InGa2P3 (space group I-4m2, no. 119) by r2SCAN+rVV10 => average volume per atom 21.8 Å³/atom
AgInS2 (space group R-3m, no. 166), strontium incorporated on the silver sublattice by HSE => transition level ε(+1/0) measured from the VBM 0.90 eV, transition level ε(+1/0) measured down from the CBM 0.01 eV
BaCa2P2 (space group P-3m1, no. 164), absolute temperature 600 K by r2SCAN+rVV10 => median free path of the heat carriers 21 nm, median phonon group velocity (heat-carrying modes) 2.5 km s⁻¹, median lifetime of heat-carrying phonons 7.3 ps
BiO2 (space group C2/c), holes by r2SCAN+SOC => (S²σ/τ)_max at T = 300 K 21 ×10¹⁰ W/(m K² s), (S²σ/τ)_max at T = 600 K 28 ×10¹⁰ W/(m K² s), (S²σ/τ)_max at T = 900 K 29 ×10¹⁰ W/(m K² s)
I-42d ZnSnAs2(101) on I-42d ZnSnP2(101), fit 3 by r2SCAN+rVV10 => work of separation W_sep 1.80 J m⁻², minimum distance across the interface 2.34 Å, interface dipole -0.12 eV
YHfPd4Al2 (space group P-6m2, no. 187) by r²SCAN => resistivity temperature coefficient α at 300 K 0.36 % per K, electrical resistivity at 77 K 3.6 μΩ cm, lowest 8 nm nanowire resistivity among the three axes at 300 K 26 μΩ cm, 300 K current-weighted mean free path of conduction electrons 6.2 nm, transport relaxation time τ_tr (Drude model, 300 K) 10 fs, electronic thermal conductivity from the Wiedemann–Franz law at 300 K 35 W/(m·K)
Sn2Si2CGe3 (space group Amm2, no. 38) by r²SCAN => average volume per atom 21.5 Å³/atom
D023 HfAl3 (space group I4/mmm, no. 139) by revPBE+D3 => average volume per atom 16.4 Å³/atom